Calculated properties

MgBe2Te3 (Cc), Be antisite on the Mg site, in the growth that favours it most by r²SCAN+rVV10 with HSE06 band edges → E_form at the VBM (q = 0) 0.03 eV, E_form at the VBM (q = -1) 3.64 eV, E_form at the VBM (q = -2) 6.08 eV
Ba2P2TeO9 (P-1), O self-interstitial, in the growth that favours it most by r²SCAN with HSE06 band edges (remark: further charges may be stable) → E_form at the VBM (q = 0) 1.06 eV, E_form at the VBM (q = -2) 6.45 eV